Calculated properties

formula, symmetry, method, result
MgMn3I8, R-3m, r2SCAN+U+rVV10, largest magnetic moment from the spin density integrated over an atomic sphere 4.63 Bohr magnetons
uranium copper phosphide UCuP2, "I4/mmm, tetragonal", DFT (r2SCAN), U 6d orbital occupancy per atom 2.7; U 5f orbital occupancy per atom 3.1; normalized first moment of the occupied U 5f projected density of states about EF -0.91 eV; Cu 3d orbital occupancy per atom 9.7; normalized first moment of the occupied Cu 3d projected density of states about EF -3.85 eV; P 3p orbital occupancy per atom 3.5